First-principles data

When ordered HgS0.25Se0.25Te0.5 [#156] is calculated with PBE, the unit-cell volume is 525.6 Å³ and the number of atoms in the cell is 16.

We ran PBEsol on LaAuIn3 [#42] and found that its volume of the unit cell is 494.9 Å³, its number of atoms in the cell is 20 and its volume per atom is 24.74 Å³.

We ran r²SCAN on Co3SeS5 [#4] and found that its volume of the unit cell is 524.9 Å³ and its number of formula units Z is 4.

We ran HSE06 on BSiAsN4 [#146] and found that its unit cell volume (hexagonal axes, 21 atoms) is 269.2 Å³ and its volume per atom is 12.82 Å³.

When Ti4InGa [C2/m] is calculated with MACE-MPA-0 (machine-learned potential), the volume of the unit cell is 208.7 Å³ and the number of formula units Z is 2.

When ordered FeNiTlTe0.5S1.5 [#5] is calculated with PBEsol (remark: not the ground state), the unit cell volume (20 atoms) is 377.2 Å³.

We ran r2SCAN+rVV10 on rhombohedral graphite (C) [#166] and found that its cell volume (hexagonal axes, 6 atoms) is 52.36 Å³ and its volume per atom is 8.726 Å³.

When Pb3Sc2O5F2 [#139] is calculated with SevenNet-l3i5 (machine-learned potential), the unit cell volume is 374.4 Å³ and the number of atoms in the cell is 24.

When Ge2Sc2Se2Te3 [#8] is calculated with PBEsol, the unit cell volume (18 atoms) is 465.7 Å³.

We ran r²SCAN on Zr3N4 [#176] and found that its conventional cell volume is 210.0 Å³, its number of formula units Z is 2 and its volume per atom is 15.00 Å³.

When Y4MnN5 [#2] is calculated with r²SCAN, the volume of the unit cell (Z = 4) is 552.0 Å³.

We ran BEEF-vdW on ordered Ag5ZnAs0.5P0.5 [#139] and found that its volume of the conventional unit cell (28 atoms) is 536.7 Å³ and its volume per atom is 19.17 Å³.

We ran PET-OMAD-S (machine-learned potential) on Pb2Sn2SeSTe2 [Pmm2] and found that its conventional cell volume is 234.8 Å³, its number of atoms in the cell is 8 and its volume per atom is 29.35 Å³.

When Ba2NaRuO6 [#225] is calculated with SevenNet-0 (machine-learned potential), the unit cell volume is 584.4 Å³ and the number of formula units Z is 4.

We ran PBE on GdRu3Si2 [#191] and found that its cell volume V is 97.92 Å³ and its number of atoms in the cell is 6.

When ZrNb4Mo5 [#123] is calculated with r²SCAN, the conventional cell volume is 170.2 Å³ and the number of formula units Z is 1.

When NaMn2InS4 [#121] is calculated with optB88-vdW, the unit cell volume is 380.0 Å³ and the number of atoms in the cell is 16.

We ran SevenNet-0 (machine-learned potential) on Li8SeS3O16 [P1] and found that its cell volume V (28 atoms) is 354.7 Å³.

When Sr4Ti2MoRuO12 [#139] is calculated with r²SCAN, the volume of the conventional unit cell (40 atoms) is 484.4 Å³.

When Mn2Co3Ir [P-3m1] is calculated with r²SCAN, the unit cell volume is 74.88 Å³ and the number of formula units Z is 1.

When Zr2ReFe3 [#166] is calculated with r²SCAN, the unit cell volume (hexagonal axes, 18 atoms) is 278.6 Å³.

When InVNAs [#160] is calculated with LDA (remark: doubtful), the conventional cell volume (hexagonal axes, 12 atoms) is 195.2 Å³.

We ran PBEsol+D3(BJ) on SrH2PbO2Br2 [#8] and found that its unit-cell volume is 287.2 Å³ and its number of formula units Z is 2.

We ran r²SCAN on In2AlGaS4 [I-42m] and found that its unit cell volume is 374.3 Å³, its number of atoms in the cell is 16 and its volume per atom is 23.39 Å³.

When Ba2HgSn [Fm-3m] is calculated with r²SCAN, the unit cell volume (Z = 4) is 602.4 Å³.

We ran PBEsol on K4BeP2 [#166] and found that its unit-cell volume (hexagonal axes, Z = 3) is 658.1 Å³.

We ran r2SCAN+rVV10 on Cd5Mn3I16 [#5] and found that its cell volume is 1900 Å³, its number of formula units Z is 2 and its volume per atom is 39.58 Å³.

We ran PBEsol on Mg2Au3Ag3 [#71] and found that its conventional cell volume is 273.2 Å³ and its number of formula units Z is 2.

When SiBr4 [I-43m] is calculated with HSE06+D3, the unit cell volume is 441.5 Å³ and the number of formula units Z is 2.

We ran revPBE on cuprite (Cu2O) and found that its unit cell volume is 81.42 Å³ and its number of atoms in the cell is 6.

When Tl2AlF4 [#139] is calculated with r²SCAN, the unit cell volume is 235.6 Å³ and the number of formula units Z is 2.

We ran PBE on TiTaCu2 [#225] and found that its cell volume V (Z = 4) is 237.9 Å³.